Computed values

Crystal  Symmetry  Theory  Result
Br3 Cl1 Hg1 Na2  Amm2  r2SCAN  conventional cell volume (Z = 2) 402.6 Å³; volume per atom 28.76 Å³
Ca1 O3  Aea2  r2SCAN  conventional cell volume 192.8 Å³; number of formula units Z 4; volume per atom 12.05 Å³
Mn2 Ti1 V1  Fm-3m  r2SCAN  conventional cell volume (Z = 4) 208.8 Å³; volume per atom 13.05 Å³
Au3 Sb1 Se4  P-43m  SCAN  conventional cell volume 180.3 Å³; number of atoms in the cell 8; volume per atom 22.54 Å³
Ag3 Al2 Sr1  P6/mmm  SCAN+rVV10  conventional cell volume (Z = 1) 120.5 Å³
Ga1 Mg1 Ni2  P4/mmm  r²SCAN+rVV10  conventional cell volume 50.82 Å³; number of formula units Z 1
ordered Zr0.5Ti0.5Si  Pmn2_1  PBEsol  conventional cell volume 127.2 Å³; number of atoms in the cell 8
Ba1 O8 P2 Ti1  P-3m1  HSE06  conventional cell volume 170.4 Å³; number of atoms in the cell 12